CePaN2Se in I4mm, tetragonal by r2SCAN => per-atom electron population of the occupied Ce(5d) states 1.5, cerium 5d band centre (filled states only, Fermi level at zero) -4.03 eV, per-atom electron population of the occupied Ce(4f) states 1.1, cerium 4f band centre (filled states only, Fermi level at zero) -0.89 eV, per-atom electron population of the occupied Pa(6d) states 1.9, protactinium 6d band centre (filled states only, Fermi level at zero) -4.46 eV
Fr2RbHg2F7 in I4/mmm, tetragonal by r2SCAN => per-atom electron population of the occupied Rb(4p) states 6.0, Rb 4p-band center vs. VBM (occupied states) -8.71 eV, per-atom electron population of the occupied Hg(5d) states 9.9, Hg 5d-band center vs. VBM (occupied states) -4.32 eV, per-atom electron population of the occupied F(2p) states 5.8, F 2p-band center vs. VBM (occupied states) -2.52 eV
Eu2Cu(SO4)2(TeO3)2 in P-1, triclinic by r2SCAN+U => per-atom electron population of the occupied Te(5s) states 1.4, Te 5s-band center vs. VBM (occupied states) -8.03 eV, per-atom electron population of the occupied Te(5p) states 1.9, Te 5p-band center vs. VBM (occupied states) -4.06 eV, per-atom electron population of the occupied S(3p) states 1.2, S 3p-band center vs. VBM (occupied states) -6.58 eV
GdPdSb2 in P4/nmm by r2SCAN => per-atom electron population of the occupied Gd(5d) states 2.2, gadolinium 5d band centre (filled states only, Fermi level at zero) -2.73 eV, per-atom electron population of the occupied Gd(4f) states 7.1, gadolinium 4f band centre (filled states only, Fermi level at zero) -5.70 eV, per-atom electron population of the occupied Pd(4d) states 9.4, palladium 4d band centre (filled states only, Fermi level at zero) -3.30 eV
Nb2IrPd2 in Immm by r2SCAN => per-atom electron population of the occupied Nb(4d) states 4.1, niobium 4d band centre (filled states only, Fermi level at zero) -2.72 eV, per-atom electron population of the occupied Ir(5d) states 7.9, iridium 5d band centre (filled states only, Fermi level at zero) -3.22 eV, per-atom electron population of the occupied Pd(4d) states 9.2, palladium 4d band centre (filled states only, Fermi level at zero) -3.56 eV
Li4BiSc3S8 in R-3m, rhombohedral by r2SCAN => per-atom electron population of the occupied Bi(6s) states 2.0, Bi 6s-band center vs. VBM (occupied states) -9.52 eV, per-atom electron population of the occupied Bi(6p) states 2.1, per-atom electron population of the occupied Sc(3d) states 1.6, per-atom electron population of the occupied S(3p) states 5.0, S 3p-band center vs. VBM (occupied states) -2.37 eV
Ba2Sr3Ga4 in P2_1/c, monoclinic by r2SCAN => per-atom electron population of the occupied Ba(5p) states 6.0, barium 5p band centre (filled states only, Fermi level at zero) -14.13 eV, per-atom electron population of the occupied Ga(4s) states 1.5, gallium 4s band centre (filled states only, Fermi level at zero) -5.75 eV, per-atom electron population of the occupied Ga(4p) states 3.0, gallium 4p band centre (filled states only, Fermi level at zero) -1.22 eV
SrYZn2 in P4/mmm, tetragonal by r2SCAN => per-atom electron population of the occupied Y(4d) states 2.7, yttrium 4d band centre (filled states only, Fermi level at zero) -1.65 eV, per-atom electron population of the occupied Zn(3d) states 10, zinc 3d band centre (filled states only, Fermi level at zero) -7.20 eV
Hf2Zn3 in Cmcm, orthorhombic by r2SCAN => per-atom electron population of the occupied Hf(5d) states 3.5, hafnium 5d band centre (filled states only, Fermi level at zero) -1.80 eV, per-atom electron population of the occupied Zn(3d) states 9.9, zinc 3d band centre (filled states only, Fermi level at zero) -7.29 eV
Mg2Ir5GaB2 in P4/mbm, tetragonal by r2SCAN => per-atom electron population of the occupied B(2p) states 2.6, boron 2p band centre (filled states only, Fermi level at zero) -5.25 eV
Mn2RuSi in F-43m, cubic by r2SCAN => per-atom electron population of the occupied Mn(3d) states 5.7, manganese 3d band centre (filled states only, Fermi level at zero) -3.04 eV, per-atom electron population of the occupied Ru(4d) states 7.6, ruthenium 4d band centre (filled states only, Fermi level at zero) -3.20 eV, per-atom electron population of the occupied Si(3p) states 3.1, silicon 3p band centre (filled states only, Fermi level at zero) -4.72 eV
CoPd in Cmmm by r2SCAN => per-atom electron population of the occupied Co(3d) states 7.6, cobalt 3d band centre (filled states only, Fermi level at zero) -2.80 eV, per-atom electron population of the occupied Pd(4d) states 9.3, palladium 4d band centre (filled states only, Fermi level at zero) -3.39 eV
Mg2RhZn6 in P-3m1, trigonal by r2SCAN => per-atom electron population of the occupied Rh(4d) states 8.9, rhodium 4d band centre (filled states only, Fermi level at zero) -2.42 eV, per-atom electron population of the occupied Zn(3d) states 10, zinc 3d band centre (filled states only, Fermi level at zero) -7.66 eV
Sc6PTe5 in C2/m by r2SCAN => per-atom electron population of the occupied Te(5p) states 4.7, tellurium 5p band centre (filled states only, Fermi level at zero) -4.01 eV
UPuRuPd in F-43m, cubic by r2SCAN => per-atom electron population of the occupied U(6d) states 2.9, uranium 6d band centre (filled states only, Fermi level at zero) -2.62 eV, per-atom electron population of the occupied U(5f) states 2.9, uranium 5f band centre (filled states only, Fermi level at zero) -1.29 eV, per-atom electron population of the occupied Pu(6d) states 2.5, plutonium 6d band centre (filled states only, Fermi level at zero) -2.77 eV
Sc2Pt4GaSi3 in P-4m2, tetragonal by r2SCAN => per-atom electron population of the occupied Sc(3d) states 1.8, scandium 3d band centre (filled states only, Fermi level at zero) -2.26 eV, per-atom electron population of the occupied Pt(5d) states 9.0, platinum 5d band centre (filled states only, Fermi level at zero) -4.64 eV, per-atom electron population of the occupied Ga(4s) states 1.1, gallium 4s band centre (filled states only, Fermi level at zero) -7.55 eV
LaAu4In5 in C2/m, monoclinic by r2SCAN => per-atom electron population of the occupied La(5d) states 2.0, lanthanum 5d band centre (filled states only, Fermi level at zero) -2.62 eV, per-atom electron population of the occupied La(4f) states 0.2, lanthanum 4f band centre (filled states only, Fermi level at zero) -2.03 eV, per-atom electron population of the occupied Au(5d) states 9.6, gold 5d band centre (filled states only, Fermi level at zero) -4.93 eV
Gd4B3C4 in P2/m by r2SCAN => per-atom electron population of the occupied Gd(5d) states 1.9, per-atom electron population of the occupied Gd(4f) states 7.0, gadolinium 4f band centre (filled states only, Fermi level at zero) -4.73 eV, per-atom electron population of the occupied B(2p) states 2.3, per-atom electron population of the occupied C(2p) states 3.3, carbon 2p band centre (filled states only, Fermi level at zero) -3.14 eV
Sc2MnAlC in P4/mmm by r2SCAN => per-atom electron population of the occupied Sc(3d) states 1.9, scandium 3d band centre (filled states only, Fermi level at zero) -2.14 eV, per-atom electron population of the occupied Mn(3d) states 5.5, manganese 3d band centre (filled states only, Fermi level at zero) -2.97 eV, per-atom electron population of the occupied Al(3p) states 2.6, aluminum 3p band centre (filled states only, Fermi level at zero) -1.99 eV
LaAu3In4 in P4/mmm by r2SCAN => per-atom electron population of the occupied La(5d) states 2.0, lanthanum 5d band centre (filled states only, Fermi level at zero) -2.32 eV, per-atom electron population of the occupied La(4f) states 0.2, lanthanum 4f band centre (filled states only, Fermi level at zero) -1.50 eV, per-atom electron population of the occupied Au(5d) states 9.6, gold 5d band centre (filled states only, Fermi level at zero) -5.10 eV
Ca3In2Ga3 in Cmcm, orthorhombic by r2SCAN => per-atom electron population of the occupied Ga(4p) states 2.7, gallium 4p band centre (filled states only, Fermi level at zero) -2.31 eV
r-BN in R3m by r2SCAN+rVV10 => per-atom electron population of the occupied B(2p) states 1.3, B 2p-band center vs. VBM (occupied states) -4.28 eV, per-atom electron population of the occupied N(2p) states 4.2, N 2p-band center vs. VBM (occupied states) -4.23 eV
C4H16Cd2O15S in C2/c by r2SCAN+rVV10 => per-atom electron population of the occupied Cd(4d) states 10, Cd 4d-band center vs. VBM (occupied states) -5.61 eV, per-atom electron population of the occupied H(1s) states 0.4, H 1s-band center vs. VBM (occupied states) -6.00 eV, per-atom electron population of the occupied C(2p) states 2.2, C 2p-band center vs. VBM (occupied states) -5.02 eV
ordered PdIn0.5Ga0.5 in P4/mmm, tetragonal by r2SCAN => per-atom electron population of the occupied Ga(4s) states 1.0, gallium 4s band centre (filled states only, Fermi level at zero) -7.69 eV, per-atom electron population of the occupied Ga(4p) states 2.1, gallium 4p band centre (filled states only, Fermi level at zero) -4.21 eV